Compound	Functional	Shortest interfacial contact distance [Å]	Dipole potential step across the interface [eV]
tetragonal Ni3P(110) on top of monoclinic AlNbO4(110)	r2SCAN+rVV10	1.96	0.00222